DFT results

[r2SCAN] Mg1 O6 W1 Zr1 [P4₂nm]: vibrational entropy (50 K) = 10.8 J/(mol K), vibrational entropy (100 K) = 37.8 J/(mol K), vibrational entropy (200 K) = 103.5 J/(mol K), vibrational entropy (298 K) = 163.8 J/(mol K), vibrational entropy (600 K) = 296.1 J/(mol K), vibrational entropy (1000 K) = 405.0 J/(mol K)